formula  space group  system  functional  net moment [μB per atom]
MgTaCo4Ga2  P4/mmm  +0.75% uniaxial strain along [110]  DFT (PBEsol)  0.13
cesium manganate  Pnma, #62  -  r2SCAN+U  0.14